{"compound": "GaS", "space_group": "R-3m", "system": "S vacancy", "method": "r²SCAN+rVV10 with HSE06 band edges", "(-/0) thermodynamic transition level above the valence band edge [eV]": 1.48, "(-/0) thermodynamic transition level below the conduction band edge [eV]": 0.93, "(2-/-) thermodynamic transition level above the valence band edge [eV]": 1.72, "(2-/-) thermodynamic transition level below the conduction band edge [eV]": 0.69}